{"formula": "Mg2Si2As3P", "sg": "C2", "case": "Ni on Mg's site", "xc": "r2SCAN with HSE06 band edges", "number of singly occupied orbitals in the 0 charge state": 2, "number of singly occupied orbitals in the -1 charge state": 1}
{"formula": "GeSe2O6", "sg": "Pa-3", "case": "fluorine substitutional on oxygen (F_O)", "xc": "r2SCAN with HSE06 band edges", "number of singly occupied orbitals in the +1 charge state": 0.00, "number of singly occupied orbitals in the 0 charge state": 1, "number of singly occupied orbitals in the -1 charge state": 0.00}
{"formula": "berlinite-type GaPO4", "case": "nitrogen substitutional on oxygen (N_O), multiplicity 6, Wyckoff letter c, fractional position 0.13, 0.73, 0.8", "xc": "r2SCAN with HSE06 band edges", "number of singly occupied orbitals in the +1 charge state": 2, "number of singly occupied orbitals in the 0 charge state": 1, "number of singly occupied orbitals in the -1 charge state": 0.00}
{"formula": "Cu6BaGe2S8", "sg": "Pbcm", "case": "germanium vacancy defect (v_Ge), multiplicity 4, Wyckoff letter c, fractional position 0.01, 0.25, 0", "xc": "r2SCAN with HSE06 band edges", "number of singly occupied orbitals in the -1 charge state": 1, "number of singly occupied orbitals in the -2 charge state": 0.00}
{"formula": "ordered Sb2Se0.75S2.25", "sg": "P-1", "case": "vanadium substitutional on antimony, atomic position 2i: 0.05, 0.47, 0.35", "xc": "r2SCAN+rVV10 with HSE06 band edges", "number of singly occupied orbitals in the -3 charge state": 3}
{"formula": "TiZnF6", "sg": "R-3", "case": "zinc vacancy defect (v_Zn)", "xc": "r2SCAN with HSE06 band edges", "number of singly occupied orbitals in the 0 charge state": 0.00, "number of singly occupied orbitals in the -1 charge state": 1, "number of singly occupied orbitals in the -2 charge state": 0.00}
{"formula": "CdRb2CsH5", "sg": "I4/mcm", "case": "indium substitutional on cadmium (In_Cd)", "xc": "r2SCAN with HSE06 band edges", "number of singly occupied orbitals in the +1 charge state": 0.00, "number of singly occupied orbitals in the 0 charge state": 1, "number of singly occupied orbitals in the -1 charge state": 0.00}
{"formula": "LuTlTe2", "sg": "R-3m", "case": "lutetium self-interstitial (Lu_i)", "xc": "r2SCAN+rVV10 with HSE06 band edges", "remark": "further charges may be stable", "number of singly occupied orbitals in the +2 charge state": 1, "number of singly occupied orbitals in the +1 charge state": 0.00}